Computed values

RuZr₂Si₂ (P4/mbm, no. 127) was studied in rSCAN, where its cell volume equals 166.2 Å³ and its number of formula units Z equals 2. Within r²SCAN+U, Mo₃Ca₂O₈ (P6₃mc, no. 186) is found to have a cell volume of 327.6 Å³ and a number of formula units Z of 2. beta-Zr₂N₂S was studied in DFT-r2SCAN, where its cell volume equals 145.8 Å³, its number of atoms in the cell equals 10 and its volume per atom equals 14.58 Å³. Within DFT-HSE06, NiFe₇ (Im-3m, no. 229) is found to have a cell volume (Z = 2) of 193.2 Å³. Sn₂PtTe (P-3m1, no. 164) was studied in r²SCAN+rVV10, where its cell volume (Z = 2) equals 207.2 Å³ and its volume per atom equals 25.90 Å³. Ru₄Fe₃Ge (Im-3m, no. 229) was studied in DFT-r2SCAN, where its cell volume (16 atoms) equals 209.3 Å³ and its volume per atom equals 13.08 Å³. MgCd5Se3Te3 (P3m1) was studied in PBE+D3(BJ) (remark: doubtful: the cell isn't fully relaxed), where its cell volume equals 378.3 Å³ and its number of atoms in the cell equals 12. Within r²SCAN+U+rVV10, TiCO3 (Cmmm) is found to have a cell volume of 221.2 Å³, a number of formula units Z of 4 and a volume per atom of 11.06 Å³. Within DFT-PBEsol, ZrTa2Si3 (P-3m1) is found to have a cell volume (Z = 1) of 104.6 Å³. CuPd₂Mn (Fm-3m, no. 225) was studied in DFT-r2SCAN, where its cell volume (16 atoms) equals 224.6 Å³. HgK₃O (P2₁/m, no. 11) was studied in r²SCAN+rVV10, where its cell volume equals 281.4 Å³, its number of formula units Z equals 2 and its volume per atom equals 28.14 Å³. Ga₂CaP₂ (P6₃/mmc, no. 194) was studied in DFT-r2SCAN, where its cell volume equals 209.6 Å³ and its number of formula units Z equals 2. Within DFT-PBEsol, cubic TaAgO₃ is found to have a cell volume (5 atoms) of 61.98 Å³. FeAg₃F₇ (Cm, no. 8) was studied in r²SCAN+U, where its cell volume (22 atoms) equals 301.4 Å³ and its volume per atom equals 13.70 Å³. Within r²SCAN+rVV10, YSbSe₄ (Pnma, no. 62) is found to have a cell volume of 649.7 Å³ and a number of atoms in the cell of 24. Within PET-MAD-S 1.6 (machine-learned potential), AgKF₂ (P-3m1, no. 164) is found to have a cell volume of 66.58 Å³ and a number of formula units Z of 1. MgCuCaF₆ (P-31c, no. 163) was studied in DFT-r2SCAN, where its cell volume equals 228.2 Å³ and its number of formula units Z equals 2. ZnSrSi (P-6m2, no. 187) was studied in DFT-r2SCAN, where its cell volume (Z = 1) equals 71.82 Å³. Cs₂O (Pnma, no. 62) was studied in r²SCAN+rVV10, where its cell volume (Z = 4) equals 387.5 Å³. Ni₃Zr₂ (Cmce, no. 64) was studied in DFT-r2SCAN, where its cell volume equals 303.6 Å³ and its number of atoms in the cell equals 20. Within r²SCAN+rVV10, Ga3AlSe4 (P63mc) is found to have a cell volume of 394.2 Å³ and a number of atoms in the cell of 16. Within DFT-r2SCAN, TcRb₃H₆ (Fm-3m, no. 225) is found to have a cell volume of 701.9 Å³ and a number of atoms in the cell of 40. Within PET-OMat-S (machine-learned potential), AuIr (P-6m2, no. 187) is found to have a cell volume (Z = 1) of 32.35 Å³. Nb₃Ta₄Te₁₄ (P3, no. 143) was studied in r²SCAN+rVV10, where its cell volume (21 atoms) equals 579.2 Å³. Within DFT-PBE, Al₂Cu₃Ir₃ (R-3m, no. 166) is found to have a cell volume (hexagonal axes, Z = 3) of 332.2 Å³. diamond cubic Sn was studied in LAK, where its cell volume (8 atoms) equals 304.3 Å³ and its volume per atom equals 38.04 Å³. Within DFT-r2SCAN, Na₃BO₃ (R-3c, no. 167) is found to have a cell volume (hexagonal axes, 84 atoms) of 1057 Å³. Within DFT (LDA), LuSe (P6₃mc, no. 186) is found to have a cell volume (4 atoms) of 109.0 Å³ and a volume per atom of 27.24 Å³. AuAlO2 (R-3m) was studied in DFT-HSE06, where its cell volume (hexagonal axes) equals 133.4 Å³ and its number of atoms in the cell equals 12. Within DFT-r2SCAN, PrCuGe2 (Cmcm) is found to have a cell volume (16 atoms) of 312.8 Å³. Within DFT-r2SCAN, OsO2 (P42/mnm) (remark: doubtful) is found to have a cell volume of 64.50 Å³ and a number of formula units Z of 2. Within PET-OMat-S (machine-learned potential), Zr₃Ca₂SrN₆ (C2/m, no. 12) is found to have a cell volume (Z = 2) of 333.6 Å³.